Calculated properties

Calculations on a missing Zn atom paired with a substitutional Al impurity at the Ga site (v_Zn–Al_Ga) in GaInO4Zn (space group P2/m) (atomically ordered alloy) with r2SCAN meta-GGA (remark: Al_Ga–v_Zn can rearrange into a lower defect) yield a metastable (-/2-) double acceptor level above the valence band of 0.51 eV.
Calculations on B6HfV2 (space group P6/mmm) with DFT (PBEsol) yield a lowest zone-centre optic mode frequency (negative when imaginary) of 242.1 cm-1, a phonon-limited in-plane resistivity ρ_ab at 300 K of 10.46 micro-ohm cm, a phonon resistivity ρ_ph parallel to c at T = 300 K of 8.788 micro-ohm cm, a total EPC strength λ of 0.278 and a mean free path of electrons at 300 K of 10.59 nm.
With r²SCAN+rVV10 with HSE06 band edges, we obtain for a missing H atom (v_H) in C5H5AgClN3O3 (space group P21212) (4c site (0.26, 0.53, 0.7), in equilibrium with the host's decomposition products) a ΔE_f(q = 0) with the Fermi energy at the VBM of 1.57 eV and a ΔE_f(q = -1) with the Fermi energy at the VBM of 3.38 eV.
With r2SCAN meta-GGA, we obtain for LuSn2Zn (space group P4/nmm) a real relative permittivity (n² − k²) at 633 nm of 4.7 and an absorptive part ε_2 of the complex permittivity for 633 nm light of 26.
Calculations on Mn2RhZr3 (space group P4/mmm) with r2SCAN meta-GGA yield a mean atomic volume of 18.3 Å3/atom.
Calculations on ClF6NbO2 (space group Pmmn) with r²SCAN+rVV10 yield a hull distance of 0.0 meV atom⁻¹, an atomisation energy per atom of 4.07 eV/atom and a crystallographic density D_x of 3.20 g cm⁻³.
Calculations on AgAl2Zn (space group C2/m) with r2SCAN meta-GGA yield a maximum ρλ over the transport axes of 12.4 ×10⁻¹⁶ Ω m².
With SevenNet-0 (machine-learned potential), we obtain for CsLa2O4Rb (space group P-6m2) an isotropic shear modulus μ (Hill approximation) of 25.19 GPa, an E_Hill of 66.59 GPa, a C11 of 129.2 GPa, a C12 of 57.63 GPa, a C13 of 27.94 GPa and a C33 of 92.57 GPa.
With r²SCAN+rVV10, we obtain for BaSrNi (space group C2/m) an electron count per formula unit in the interstitial region of 0.03.
With r²SCAN+rVV10, we obtain for Ga3AlSb4 (space group P-43m) (remark: without LO-TO splitting) a highest Γ-point phonon frequency of 320 cm-1.
With r2SCAN meta-GGA, we obtain for BMo4Zr9 (space group P63/mmc) (remark: metallic, and in good metals electrons carry most of the heat) a bulk modulus divided by modulus of rigidity of 2.85, a longitudinal elastic wave velocity (v_l) of 5.23 km s⁻¹, a v_t of 2.56 km s⁻¹, an average speed of sound of 2.87 km s⁻¹, a θ_Debye of 316 K and a glass limit of κ_lat of 0.79 W/m·K.
With DFT (PBEsol), we obtain for NPSc2 (space group R-3m) an electronic DOS in a window of about ±0.2 eV centered on the Fermi energy of 0.204 states/eV per atom, a ⟨v_F⟩ of 5.967 10⁵ m/s, an unscreened plasma energy averaged over polarisation directions of 3.693 eV, an ab-plane unscreened plasma frequency of 4.100 eV, a free-carrier plasma energy in the c direction of 2.700 eV and a direction-averaged resistivity scaling figure of merit (ρ_0λ) of 23.04 10⁻¹⁶ Ω m².